Computed values

We ran LDA on the (112̄6) surface of Ta-Be compound TaBe₃ (R3̄m) and found that its E_vac − EF is 4.6 eV.
We ran r²SCAN on the (201) surface of Y-Cu compound Y₃Cu₂ (P4/mbm) and found that its E_vac − EF is 3.3 eV.
We ran r²SCAN on the (10-11) surface of YRu2 (P63/mmc) and found that its E_vac − EF is 3.2 eV.
When the (100) surface of Nb-Ir-In compound Nb₂Ir₂In (P4/mbm) (thickness t = 11.5 Å) is calculated with r2SCAN+D3(BJ)-ATM, the E_vac − EF is 4.2 eV.
We ran r²SCAN on a (001)-oriented Ag₃F₁₂Sb surface (P1̄) (F termination above F and F) and found that its E_vac − EF is 8.7 eV.
We ran r²SCAN on the (021) surface of V₃C (vanadium carbide) (Cmcm) and found that its E_vac − EF is 4.3 eV.
We ran r²SCAN on a (110)-oriented lacunar spinel GaS₈V₄ surface (F4̄3m) (S termination above S and V) and found that its E_vac − EF is 5.3 eV.
We ran PBEsol on the (100) surface of Ca₂PdH₄ (calcium palladium hydride) (I4/mmm) (thickness t = 5.3 Å) and found that its E_vac − EF is 3.5 eV.